Within r2SCAN, Hf₃Zr₃NiSn₂ (P6̄2m) is found to have an energy above the convex hull of 0.0 meV atom⁻¹, an atomization energy per atom of 5.74 eV/atom, a D(E_F) of 0.75 per eV per atom, an unenhanced Sommerfeld coefficient γ of 15.84 mJ/(mol K²), a density ρ of 9.66 g/cc and a ΔE_f with SOC of -0.488 eV/atom.

Within r2SCAN, 6H-rubidium magnesium hydride (RbMgH3) is found to have an isochoric molar heat capacity at 50 K of 18.0 J/(mol K), an isochoric molar heat capacity at 100 K of 34.0 J/(mol K), an isochoric molar heat capacity at 200 K of 53.0 J/(mol K), an isochoric molar heat capacity at 298 K of 70.5 J/(mol K), an isochoric molar heat capacity at 600 K of 102.0 J/(mol K) and an isochoric molar heat capacity at 1000 K of 115.0 J/(mol K).

Within r2SCAN, Ca3AlO (Pm-3m) is found to have an energy above the convex hull of 13 meV atom⁻¹, an atomization energy per atom of 3.94 eV/atom, a D(E_F) of 0.54 per eV per atom, an unenhanced Sommerfeld coefficient γ of 6.30 mJ/(mol K²) and a density ρ of 2.42 g/cc.

NiRhGe (Pnma) was studied in r2SCAN, where its energy above the convex hull equals 0.0 meV atom⁻¹, its atomization energy per atom equals 5.08 eV/atom, its D(E_F) equals 0.67 per eV per atom, its unenhanced Sommerfeld coefficient γ equals 4.77 mJ/(mol K²) and its density ρ equals 10.13 g/cc.

MgCu3P2 (C2/m) was studied in r2SCAN, where its energy above the convex hull equals 77 meV atom⁻¹, its atomization energy per atom equals 3.60 eV/atom, its D(E_F) equals 0.20 per eV per atom, its unenhanced Sommerfeld coefficient γ equals 2.82 mJ/(mol K²) and its density ρ equals 5.42 g/cc.

Within r2SCAN, CuZn₂MnSe₄ (I4̄2m) is found to have an isochoric molar heat capacity at 50 K of 69.6 J/(mol K), an isochoric molar heat capacity at 100 K of 135.2 J/(mol K), an isochoric molar heat capacity at 200 K of 178.4 J/(mol K), an isochoric molar heat capacity at 298 K of 189.6 J/(mol K), an isochoric molar heat capacity at 600 K of 196.8 J/(mol K) and an isochoric molar heat capacity at 1000 K of 198.4 J/(mol K).

FeNiBC amorphous alloy (atomic ratio Fe:Ni:B:C = 68:12:12:8) was studied in r2SCAN (remark: a learned potential made the glass), where its vibrational entropy at 300 K equals 3.07 k_B per atom and its zero-point energy per atom equals 47.6 meV atom⁻¹.

TaW₃ (Fm3̄m) was studied in r2SCAN, where its isochoric molar heat capacity at 50 K equals 24.0 J/(mol K), its isochoric molar heat capacity at 100 K equals 64.4 J/(mol K), its isochoric molar heat capacity at 200 K equals 88.8 J/(mol K), its isochoric molar heat capacity at 298 K equals 94.8 J/(mol K), its isochoric molar heat capacity at 600 K equals 98.4 J/(mol K) and its isochoric molar heat capacity at 1000 K equals 99.2 J/(mol K).

SnPb₃Te₄ (Pm3̄m) was studied in PBEsol, where its average linear thermal expansion coefficient at 300 K equals 21.47 10⁻⁶/K, its mean Gruneisen parameter ⟨γ⟩ (300 K) equals 2.400, its C_p(300 K) equals 206.56 J/(mol K) and its entropy at 298.15 K equals 430.96 J/(mol K).

YFe₄Ge₂ (P4₂/mnm) was studied in PBEsol+DMFT, where its electronic specific heat coefficient C_el/T equals 64.869 mJ/(mol K²).

Within r²SCAN+rVV10, amorphous Ga30Se70 (remark: a learned potential made the glass) is found to have a vibrational entropy at 300 K of 4.76 k_B per atom and a zero-point energy per atom of 27.4 meV atom⁻¹.

HfZrCoAs (P2₁/m) was studied in PBEsol+DMFT, where its electronic specific heat coefficient C_el/T equals 7.220 mJ/(mol K²).